Calculated properties

Within vdW-DF-cx, Ni3TeO6 (nickel orthotellurate) (R3) is found to have a volume of the conventional unit cell (hexagonal axes, 30 atoms) of 309.0 Å³. BaCa (P4/nmm) was studied in r²SCAN, where its conventional cell volume (4 atoms) equals 219.7 Å³. Within GGA-PBEsol, zinc-blende SiGe is found to have a volume of the conventional unit cell of 170.0 Å³ and a number of formula units Z of 4. Within r²SCAN, CaPt2P2 (I4/mmm) is found to have a unit-cell volume of 169.3 Å³, a number of atoms in the cell of 10 and a volume per atom of 16.93 Å³. Within r²SCAN, TlBiTe2 (thallium bismuth telluride) (R-3m) is found to have a conventional cell volume (hexagonal axes, Z = 3) of 428.2 Å³. La4PtZn2Pd (Pmm2) was studied in GGA-PBEsol, where its cell volume V equals 202.3 Å³, its number of formula units Z equals 1 and its volume per atom equals 25.29 Å³. Within GGA-PBEsol, BeHgMg2S4 (R3m) is found to have a unit cell volume (hexagonal axes, 24 atoms) of 503.8 Å³. Within MACE-MPA-0 (machine-learned potential), beta-Ta (P42/mnm) is found to have a cell volume V of 559.7 Å³ and a number of atoms in the cell of 30. Within vdW-DF-C09, Te2Se (R3m) is found to have a cell volume (hexagonal axes, Z = 3) of 277.0 Å³. Within r2SCAN+rVV10, Lu2O2(SO4) (lutetium oxysulfate) (C2/c) is found to have a unit cell volume of 398.5 Å³, a number of formula units Z of 4 and a volume per atom of 11.07 Å³. Ag2CdTiO4 (P2/c) was studied in HSE, where its unit cell volume equals 222.9 Å³ and its number of atoms in the cell equals 16. BaSrCa2S8 (P2) was studied in SOGGA, where its cell volume equals 291.6 Å³ and its number of formula units Z equals 1. Within PBEsol+D3, RbKAgP (P2_1/m) is found to have a unit cell volume of 222.6 Å³ and a number of formula units Z of 2. Within r2SCAN+D3(BJ)-ATM, Mg2Ga2S2Se3 (P-3m1) is found to have a unit-cell volume of 198.3 Å³ and a number of atoms in the cell of 9. Within r²SCAN, Sc16Pt7Ge8 (P1) is found to have a unit cell volume of 602.6 Å³ and a number of atoms in the cell of 31. TaWNb (P3m1) was studied in GGA-PBE, where its volume of the unit cell (Z = 1) equals 53.87 Å³. HfNb2O5 (P-1) was studied in r²SCAN, where its conventional cell volume (32 atoms) equals 401.9 Å³. triclinic copper tungstate (P-1) was studied in HSE06+D3, where its cell volume V (12 atoms) equals 130.8 Å³ and its volume per atom equals 10.90 Å³. Zr2VAg (P4/mmm) was studied in GGA-PBEsol, where its volume of the unit cell (Z = 1) equals 74.06 Å³. Within r²SCAN, CeIr3Sn2 (P6mm) is found to have a unit cell volume of 121.8 Å³, a number of atoms in the cell of 6 and a volume per atom of 20.30 Å³. MgNiPt4Zn4 (P-1) was studied in r²SCAN, where its conventional cell volume equals 279.0 Å³ and its number of formula units Z equals 2. LiAlF4 (lithium tetrafluoroaluminate) (C2/c) was studied in r²SCAN, where its unit-cell volume (Z = 4) equals 281.3 Å³. Within GGA-PBEsol, Ge2HfTiO6 (I4mm) is found to have a cell volume of 256.2 Å³, a number of formula units Z of 2 and a volume per atom of 12.81 Å³. Cd4SSe3 (Cm) was studied in DFT-LDA, where its unit cell volume equals 427.8 Å³ and its number of formula units Z equals 2. Within PET-MAD-S 1.6 (machine-learned potential), InGaSe3 (P63/mmc) is found to have a unit cell volume of 248.9 Å³ and a number of atoms in the cell of 10. Br (bromine) (Immm) was studied in DFT-LDA, where its cell volume V equals 53.06 Å³ and its number of atoms in the cell equals 2. Within optB88-vdW, InB3P2As2 (Amm2) is found to have a volume of the conventional unit cell (Z = 2) of 264.2 Å³ and a volume per atom of 16.51 Å³. Within DFT-LDA, Cs2CdCl2Br2 (I4/mmm) is found to have a conventional cell volume of 453.5 Å³, a number of atoms in the cell of 14 and a volume per atom of 32.39 Å³. hexagonal Gd2O2S (P-3m1) was studied in HISS, where its volume of the unit cell equals 85.44 Å³ and its number of atoms in the cell equals 5. Zr10Al7 (P-31m) was studied in GGA-PBEsol, where its cell volume V (17 atoms) equals 340.0 Å³. Within HSE, TiTa2W3 (P4/mmm) is found to have a cell volume of 98.82 Å³, a number of atoms in the cell of 6 and a volume per atom of 16.47 Å³. Within r²SCAN, Li3BiBr6 (R3) is found to have a unit cell volume (hexagonal axes) of 801.3 Å³ and a number of formula units Z of 3.